r²SCAN+rVV10 gives hexagonal AuSn(10-10) on tetragonal Sr2TiO4(110) a shortest distance across of 2.08 Å and an interface dipole of 1.16 eV.

r²SCAN+rVV10 predicts that cubic CsPbBr3(100) on cubic Si(100) has a shortest distance across of 2.33 Å and an interface dipole of -0.510 eV.

r²SCAN+rVV10 predicts that P63/mmc Ru(10-11) on P21/m HfSe3(001) has a shortest distance across of 2.43 Å and an interface dipole of 0.07 eV.

r²SCAN+rVV10 predicts that Fd-3m LaRh2(111) on R-3c Al2O3(0001) has a shortest distance across of 2.57 Å and an interface dipole of -1.03 eV.

r²SCAN+rVV10 gives cubic LuMg(110) on cubic Rb2O(111) a shortest distance across of 3.79 Å and an interface dipole of 2.26 eV.

r²SCAN+rVV10 gives α-GaGeTe(0001) on cubic C(110) a shortest distance across of 2.37 Å.

r²SCAN+rVV10 gives hexagonal TaS2(0001) on tetragonal Sr3SiO5(101) a shortest distance across of 1.57 Å and an interface dipole of 1.97 eV.

r²SCAN+rVV10 predicts that tetragonal Zr3Te(110) on tetragonal Si3Ge(112) [diamond structure (110)] has a shortest distance across of 2.62 Å and an interface dipole of -1.24 eV.

r²SCAN+rVV10 predicts that fcc Pt(100) on orthorhombic SrHfO3(010), coincidence cell 2 has a shortest distance across of 2.07 Å and an interface dipole of 1.61 eV.

r²SCAN+rVV10 gives L12 CuAu3(110) on orthorhombic Bi2S3(100) a shortest distance across of 2.23 Å.

r²SCAN+rVV10 gives Fd-3m YPt2(100) on I-42d SiO2(001) a shortest distance across of 2.19 Å and an interface dipole of -2.70 eV.

r²SCAN+rVV10 gives rhombohedral Bi(0001) on cubic AlAs(110) a shortest distance across of 2.93 Å and an interface dipole of -0.53 eV.

r²SCAN+rVV10 predicts that δ-Ni2Si(101) on orthorhombic SrHfO3(001) has a shortest distance across of 1.71 Å and an interface dipole of 1.61 eV.

r²SCAN+rVV10 gives tetragonal NbAs(001) on C15 MgCu2(111), coincidence cell 3 a shortest distance across of 2.45 Å.

r²SCAN+rVV10 predicts that cubic CoAl(110) on rhombohedral Y6WO12(11-20) has a shortest distance across of 1.91 Å and an interface dipole of 3.51 eV.

r²SCAN+rVV10 predicts that trigonal Ta2C(01-11) on tetragonal InGaSb2(100) [zincblende (110)] has a shortest distance across of 2.17 Å and an interface dipole of 0.107 eV.